Simulation summary

Formula & Symmetry & Case & Theory & Peak τ-scaled power factor σS²/τ at 300 K [×10¹⁰ W/(m K² s)] & Peak τ-scaled power factor σS²/τ at 600 K [×10¹⁰ W/(m K² s)] & Peak τ-scaled power factor σS²/τ at 900 K [×10¹⁰ W/(m K² s)] \\
\hline
Lu2Zr2O7 & C2/m & holes & r2SCAN with spin–orbit coupling & 8.6 & 12 & 12 \\